DFT results

Formula; Space group; System; Method; Calculated surface electronic gap [eV]
ZnBeO2; I-42d, tetragonal; (101) face, terminated by half a layer of O over Zn; DFT (r2SCAN); 2.91